| Formula | Symmetry | Theory | ΔE_f [eV per atom] |
|---|---|---|---|
| InGaUBr6 | P-31c | r²SCAN+U | -1.2 |